Simulation summary

Task: estimate the PET-OMAD-S (machine-learned potential) result for fcc Cu.
Answer: volume of the unit cell (4 atoms) 45.27 Å³

Task: estimate the PET-OMat-S (machine-learned potential) result for Sc$_2$In$_2$YN$_5$ in #160.
Answer: unit cell volume (hexagonal axes, Z = 3) 382.6 Å³